HoCoC2 [Amm2]; r²SCAN; plasma energy: 2.2 eV; root mean square Fermi speed: 0.25 ×10⁶ m/s; coupling weighted logarithmic mean phonon energy: 32 meV; coupling weighted root mean square phonon energy: 47 meV; lambda times mean square phonon energy: 580 meV²; phonon energy below which half of lambda lies: 31 meV
thiospinel CuRh₂S₄; r²SCAN; plasma energy: 1.9 eV; root mean square Fermi speed: 0.18 ×10⁶ m/s; states of both spins at Fermi level: 0.73 per eV per atom; electron phonon coupling lambda: 0.63; transport electron phonon coupling: 0.65; phonon energy below which half of the transport coupling lies: 16 meV
tetragonal Sc₅Bi₄Se [I4/mmm, #139]; PBEsol+SOC; plasma energy (a): 2.8 eV; plasma energy (c): 1.8 eV
hexagonal Pt₂Te [P6₃/mmc, #194]; r²SCAN; plasma energy: 6.2 eV; root mean square Fermi speed: 0.77 ×10⁶ m/s; states of both spins at Fermi level: 0.49 per eV per atom; electron phonon coupling lambda: 0.48; transport electron phonon coupling: 0.51; phonon energy below which half of the transport coupling lies: 11 meV
La5Ru3Al2 [I213]; r²SCAN; plasma energy: 2.1 eV; root mean square Fermi speed: 0.26 ×10⁶ m/s; coupling weighted logarithmic mean phonon energy: 9.2 meV; coupling weighted root mean square phonon energy: 12 meV; lambda times mean square phonon energy: 96 meV²; phonon energy below which half of lambda lies: 8.8 meV
orthorhombic Y₄ZnTe₃ [Cmmm, #65]; r²SCAN; plasma energy: 2.4 eV; root mean square Fermi speed: 0.45 ×10⁶ m/s; coupling weighted logarithmic mean phonon energy: 13 meV; coupling weighted root mean square phonon energy: 15 meV; lambda times mean square phonon energy: 42 meV²; phonon energy below which half of lambda lies: 14 meV
tetragonal FeNi₃ [I4/mmm, #139]; PBEsol; plasma energy (carriers by spin, majority): 5.1 eV; states at Fermi level (carriers by spin, majority): 0.16 per eV per atom; electron phonon coupling lambda (carriers by spin, majority): 0.059; transport electron phonon coupling (carriers by spin, majority): 0.057; plasma energy (carriers by spin, minority): 2.5 eV; states at Fermi level (carriers by spin, minority): 1.15 per eV per atom
4H-gold [P6₃/mmc, #194]; r²SCAN; plasma energy (a): 9.1 eV; plasma energy (c): 8.8 eV [measured: Au (Fm-3m): plasma energy 9 eV (Drude, interband term separate), plasma energy 8.6 eV (Drude fit to optical data)]
Ta2Te [P4/nmm]; PBEsol+SOC; plasma energy: 2.5 eV; root mean square Fermi speed: 0.25 ×10⁶ m/s; coupling weighted logarithmic mean phonon energy: 12 meV; coupling weighted root mean square phonon energy: 14 meV; lambda times mean square phonon energy: 130 meV²; phonon energy below which half of lambda lies: 12 meV
orthorhombic BaNi₂Si₂ [Cmcm, #63]; r²SCAN; plasma energy (a): 2.9 eV; plasma energy (b): 3.4 eV; plasma energy (c): 3.3 eV
CrB-type CaSi [Cmcm]; r²SCAN; plasma energy (a): 2.7 eV; plasma energy (b): 1.9 eV; plasma energy (c): 3.3 eV
trigonal La₂YO₃ [P3̄m1, #164]; r²SCAN; plasma energy: 4.7 eV; root mean square Fermi speed: 0.53 ×10⁶ m/s; states of both spins at Fermi level: 0.48 per eV per atom; electron phonon coupling lambda: 0.92; transport electron phonon coupling: 1.00; phonon energy below which half of the transport coupling lies: 15 meV
NbPd4 [I4/m]; r²SCAN; plasma energy: 3.8 eV; root mean square Fermi speed: 0.37 ×10⁶ m/s; coupling weighted logarithmic mean phonon energy: 16 meV; coupling weighted root mean square phonon energy: 17 meV; lambda times mean square phonon energy: 86 meV²; phonon energy below which half of lambda lies: 16 meV
α-zirconium monosilicide; r²SCAN; plasma energy (a): 2.9 eV; plasma energy (b): 2.8 eV; plasma energy (c): 2.9 eV
orthorhombic SrNi₂P₄ [Fddd, #70]; r²SCAN; plasma energy: 2.9 eV; root mean square Fermi speed: 0.40 ×10⁶ m/s; coupling weighted logarithmic mean phonon energy: 20 meV; coupling weighted root mean square phonon energy: 28 meV; lambda times mean square phonon energy: 240 meV²; phonon energy below which half of lambda lies: 19 meV
tetragonal ThOs₂Si₂ [I4/mmm, #139]; r²SCAN; plasma energy: 4.3 eV; root mean square Fermi speed: 0.51 ×10⁶ m/s; coupling weighted logarithmic mean phonon energy: 16 meV; coupling weighted root mean square phonon energy: 23 meV; lambda times mean square phonon energy: 180 meV²; phonon energy below which half of lambda lies: 12 meV